Calculated properties

According to r2SCAN+U, rhombohedral K3PuBr6 in No. 148 has a unit cell volume (hexagonal axes) of 2438 Å³ and a number of atoms in the cell of 60. According to r2SCAN+rVV10, BaZrS3 in I4/mcm has a unit cell volume of 496.0 Å³, a number of atoms in the cell of 20 and a volume per atom of 24.80 Å³. According to PET-OMat-S (machine-learned potential), rhombohedral Al2PSb in No. 166 has a cell volume V (hexagonal axes) of 238.0 Å³ and a number of formula units Z of 3. At the rigid-ion Morse (force field) level, BaSrZrTiO6 in F-43m shows a unit cell volume of 537.4 Å³ and a number of formula units Z of 4. According to PBEsol, trigonal HfVInN in No. 164 has a unit-cell volume (8 atoms) of 117.8 Å³. At the r2SCAN+D3(BJ) level, trigonal TiRe3S4Se4 in No. 156 shows a unit-cell volume (12 atoms) of 234.3 Å³. At the r2SCAN+rVV10 level, tetragonal BiZnAlSe4 in No. 126 shows a cell volume V of 694.4 Å³ and a number of formula units Z of 4. According to r2SCAN, monoclinic K2Li13CuSi4O16 in No. 12 has a volume of the conventional unit cell (72 atoms) of 755.3 Å³. At the r2SCAN+D3(BJ) level, monoclinic LaSe2Cl2 in No. 12 shows a unit cell volume (20 atoms) of 597.4 Å³. According to HSE06, tetragonal Ba2Sr2CuPdO4Se2 in No. 119 has a unit cell volume of 466.7 Å³, a number of formula units Z of 2 and a volume per atom of 19.45 Å³. At the PBEsol level, cubic UPt4Sn in No. 216 shows a volume of the conventional unit cell (Z = 4) of 429.8 Å³. At the SevenNet-l3i5 (machine-learned potential) level, Co4SiGe in P21/m shows a volume of the conventional unit cell of 133.9 Å³ and a number of atoms in the cell of 12.